Calculated properties

formula  symmetry  method  result
ordered Mg0.2Zn0.8S  P3m1  AMSET without the carriers' screening of phonons (r2SCAN's bands fitted to HSE06's, with spin-orbit coupling)  electron mobility at 600 K (AMSET) 64 cm2/V·s; maximum n-type power factor at 600 K (AMSET) 2.7 μW/(cm K²); thermoelectric power from AMSET for 10¹⁹ electrons/cm³ at 600 K -187 μV K⁻¹; maximum n-type thermoelectric figure of merit at 600 K for an assumed κL 0.14; second-best-axis μn at 600 K computed with AMSET 70 cm2/V·s; intrinsic electron–polar-phonon scattering rate at 600 K 103.9 per ps
Na3PuV2Se6  C2/m  r2SCAN shifted to the HSE06 gap  direct absorption onset at α = 10 μm⁻¹ 1.15 eV; absorption coefficient at 589 nm from direct transitions 34 per μm; ideal PCE at 0.5 μm absorber thickness (direct transitions only) 29.7 %
C13H13BrN2O4  P-1  r2SCAN+rVV10  V/N 9.5 Å³ per atom
Ba3NiO5  I4/mcm  r2SCAN, with independent particles  film extinction coefficient at 365 nm 0.26; Re(ñ) of the film at 365 nm 1.98